Computed values

1. monoclinic As3CsO8 in C2/c, #15, evaluated at temperature T = 600 K: r2SCAN meta-GGA lattice thermal conductivity (a) 1.4 W/(m K), lattice thermal conductivity (b) 1.3 W/(m K), lattice thermal conductivity (c) 1.9 W/(m K)
2. trigonal ytterbium oxyselenide (Yb2O2Se) in P-3m1, #164: r2SCAN meta-GGA field gradient Vzz (O) -1.59 ×10²¹ V/m², field gradient's asymmetry (O) 0.00, quadrupole coupling size (O) 0.987 MHz, highest NQR line (O) 0.296 MHz, field gradient Vzz (Se) 1.91 ×10²¹ V/m², field gradient's asymmetry (Se) 0.00
3. orthorhombic F2Mg2O3Se in Pnma, #62, O vacancy (VO), growth environment most conducive to this defect, lattice site 4c (0.16, 0.25, 0.1): r²SCAN with HSE06 band edges (remark: further charges may be stable) formation energy with Fermi level in mid gap 2.17 eV
4. Pt5B in P21/c: r2SCAN meta-GGA nearest neighbours (Pt–B) 2.07 Å